First-principles data

r²SCAN predicts that Sr2V(PO4)3 [C2/c] has a distance to the convex hull of 100 meV atom⁻¹, a crystal binding energy relative to isolated atoms of 5.61 eV atom⁻¹ and a volumetric mass density of 3.58 g cm⁻³.
r²SCAN gives CuMgP2O7 [P-1] a single-crystal elastic constant C45 of -0.1 GPa, a single-crystal elastic constant C46 of 0.2 GPa and a single-crystal elastic constant C56 of 0.6 GPa.
r²SCAN+U predicts that AgPuSnCl6 [P-31c] has a magnetization of 0.22 T.
r²SCAN gives La3RhIr [C2/m] a compression modulus of 56 GPa.
r²SCAN predicts that ErBi2O4Cl [P4/mmm] has a phonon contribution to the Helmholtz free energy (T = 50 K) of 48 meV atom⁻¹, a phonon contribution to the Helmholtz free energy (T = 100 K) of 45 meV atom⁻¹, a phonon contribution to the Helmholtz free energy (T = 200 K) of 30 meV atom⁻¹, a phonon contribution to the Helmholtz free energy (T = 298 K) of 6 meV atom⁻¹, a phonon contribution to the Helmholtz free energy (T = 600 K) of -107 meV atom⁻¹ and a phonon contribution to the Helmholtz free energy (T = 1000 K) of -313 meV atom⁻¹.
r²SCAN shifted to the HSE06 gap predicts that CsTcF8 [P4/nmm] has a calculated absorption onset relative to the band gap of 0.40 eV, a photon energy at which the direct absorption coefficient reaches 10 μm⁻¹ of 3.65 eV, an α_dir(589 nm) of 0.00 per μm and an ideal solar cell efficiency for a 0.5 μm thick absorber with direct absorption only of 3.5 %.
r²SCAN gives V3Cr3Ga2 [R32] a V 3d PDOS at EF (states/eV/V atom) of 0.48, a Cr 3d PDOS at EF (states/eV/Cr atom) of 0.45, a Ga 4s PDOS at EF (states/eV/Ga atom) of 0.027 and a Ga 4p PDOS at EF (states/eV/Ga atom) of 0.20.
r²SCAN+U+rVV10 gives a (010) slab of vivianite (Fe3(PO4)2·8H2O) (top layer 2 H, then 2 O and 2 H) an E_surf of 0.3 J/m².
r²SCAN+U shifted to the HSE06 gap predicts that CaUO3 [Pmma] has a static index of refraction (electronic only) of 2.07, a high-frequency dielectric constant ε∞ of 4.31, a n(589 nm) of 2.19, a zero-frequency electronic birefringence Δn(0) of 0.101, a Δn at 589 nm of 0.187 and a photon energy at which the direct absorption coefficient reaches 1 μm⁻¹ of 2.42 eV.
r²SCAN gives BaRhIn [Pnma] a Ba 5d PDOS at EF (states/eV/Ba atom) of 0.40, a Rh 4d PDOS at EF (states/eV/Rh atom) of 0.45, an In 5s PDOS at EF (states/eV/In atom) of 0.054 and an In 5p PDOS at EF (states/eV/In atom) of 0.46.
rev-vdW-DF2 predicts that a neutral Se-site vacancy (site 1 of 2) in NbW3S4Se4 [P-6m2] (36 atoms per supercell, pure elements as reference) has an E_form of 2.9 eV.
r²SCAN+U gives CoF3 [C222] a dNN(Co–F) of 1.83 Å.
r²SCAN+rVV10 predicts that Fm-3m Ag(110) on P61 In2Se3(10-10) (remark: this method failed a lab check: work of separation) has an interface separation energy of 1.11 J/m².
r²SCAN+U+rVV10 shifted to the HSE06 gap predicts that C4H8CrO5 [C2/c] has a static index of refraction (electronic only) of 1.61, a high-frequency dielectric constant ε∞ of 2.59, a n(589 nm) of 1.63, a zero-frequency electronic birefringence Δn(0) of 0.117, a Δn at 589 nm of 0.127 and a νd of 41.
r²SCAN gives Ba2RhPtGa [P4/nmm] a shear modulus G of 18.1 GPa, a modulus of elasticity of 47.4 GPa, a Poisson ratio of 0.31, a volumetric mass density of 7.24 g cm⁻³, a bulk modulus of 39.7 GPa and an elastic anisotropy index Aᵁ of 1.3.
r²SCAN gives Zr2CrMn2Fe [C2/m] (remark: doubtful) a net magnetization of 0.7 μB/atom.
mBJ gives HfGeO4 [Cmmm] an electron effective mass of 0.43 m0.
rev-vdW-DF2 gives η-Ti3N2 a net magnetization of 0.0 μB/atom.
r²SCAN+U and HSE06 predicts that BiCo2F9 [C2] has a high-frequency dielectric constant ε∞ of 2.91, an ionic part of the relative permittivity of 7.29, a refr. index of 1.71, a birefringence Δn of 0.096, a sub-gap reflectivity R of 0.068 and an αe of 15.3 Å³ per formula unit.
r²SCAN predicts that MgCr2SnSe6 [R3] has a calculated electronic band gap of 0.6 eV.
r²SCAN predicts that Tl2H2I3Br [Fmm2] has a minimum optical phonon frequency ω_min at the Γ point (imaginary modes negative) of 19.28 cm^-1.
r²SCAN+rVV10 gives Rb4MgCl6 [R-3c] a number of electrons in occupied 4p states per Rb atom of 6.0, a centre of gravity of the occupied Rb 4p states with respect to the top of the valence band of -8.34 eV, a number of electrons in occupied 3p states per Cl atom of 5.8 and a centre of gravity of the occupied Cl 3p states with respect to the top of the valence band of -0.78 eV.
HSE06 with spin–orbit coupling predicts that holes in LiSi [I41/a] has a S at carrier concentration 1e+18 cm⁻³ and T = 600 K of -10 uV/K, a S at carrier concentration 1e+19 cm⁻³ and T = 600 K of 233 uV/K, a S at carrier concentration 1e+20 cm⁻³ and T = 600 K of 193 uV/K and a S at carrier concentration 1e+21 cm⁻³ and T = 600 K of 74 uV/K.
r²SCAN predicts that the Cu 2p core level of chalcopyrite CuGaS2 [I-42d] (reference: copper, in space group 225) has a binding energy with respect to the top of the valence band of 932.37 eV, a chemical shift of the core level of -0.33 eV, an initial-state core-level shift of -1.38 eV and a final-state contribution to the core-level shift of 1.05 eV.
r²SCAN with spin–orbit coupling gives electrons in BiAlS3 [P21/c] a S at carrier concentration 1e+18 cm⁻³ and T = 300 K of -661 uV/K, a S at carrier concentration 1e+19 cm⁻³ and T = 300 K of -463 uV/K, a S at carrier concentration 1e+20 cm⁻³ and T = 300 K of -267 uV/K and a S at carrier concentration 1e+21 cm⁻³ and T = 300 K of -84 uV/K.
r²SCAN predicts that Ga5B2As4Sb3 [R3m] has a volumetric mass density of 5.460 g cm⁻³, a nearest-neighbor distance averaged over all atoms of 2.373 Å, a lattice parameter along the a axis of 3.980 Å, a unit-cell parameter c of 68.84 Å and a ⟨d⟩ from the B site to its 4 NNs of 2.340 Å.
r²SCAN predicts that ScTa4C4 [I4/m] has a ħω_p of 4.09 eV, a root-mean-square Fermi velocity of 6.81 ×10⁵ m/s, a ρ0 × λ of 20.8 ×10⁻¹⁶ Ω m², a lowest Drude plasma frequency of 3.07 eV, an ωp,max of 5.59 eV and a ρ0λ along the best axis of 11.9 ×10⁻¹⁶ Ω m².
r²SCAN gives the (0001) D019 Mn3Ga surface a workfunction of 4.3 eV.
r²SCAN+rVV10 gives CuF3 [C2/m] a mean atomic volume of 12 Å3/atom.
WC gives SrWF6 [Fm-3m] a compression modulus of 56 GPa.
GLLB-SC predicts that AlB3N4 [P-4m2] (uniaxially strained by +3% along [110]) has a calculated smallest direct gap of 5.462 eV.
r²SCAN gives NdPd2Si [Pnma] a Fermi velocity vF (rms) of 0.31 ×10⁶ m/s, a logarithmic average phonon frequency ω_log of 11 meV, a root-mean-square phonon energy ħω_2 weighted by electron–phonon coupling of 17 meV, an EPC constant λ × second moment of the phonon energy ⟨ω²⟩ of 130 meV², a phonon energy at 50% of the integrated e-ph coupling strength λ of 11 meV and a phonon cutoff energy of 40 meV.